{"compound": "MnO4Rh2 (111) surface", "space_group": "Fd-3m, No. 227", "method": "r2SCAN+U", "surface energy per unit area [J/m^2]": 1.63}
{"compound": "AuN2Te", "space_group": "P-1", "method": "r2SCAN+SOC", "remark": "The undoped crystal's own electrons and holes change the coefficient by 10 μV/K or more up to 10¹⁸ per cm³ at 600 K and up to 10¹⁹ at 900 K, and the second set's often at heavier doping and lower temperature too. Those values hang on the gap, and on giving electrons and holes the same relaxation time. r2SCAN usually makes a gap too narrow. HSE06 gives these bands a gap of 1.13 eV", "thermoelectric power of the undoped crystal at 600 K with density-of-states scattering [μV/K]": 331, "thermoelectric power of the undoped crystal at 900 K with density-of-states scattering [μV/K]": 220}